Simulation summary

Task: estimate the DFT (r2SCAN) result for barium iridium silicide (BaIr2Si9) [C2/c, #15].
Answer: mean Bader basin volume (Ba) 24.3 Å³, mean Bader basin volume (Ir) 22.4 Å³ and mean Bader basin volume (Si) 15.5 Å³